We ran revPBE on rock-salt LiCl (space group Fm-3m) and found that its unit cell volume (8 atoms) is 144.3 Å³.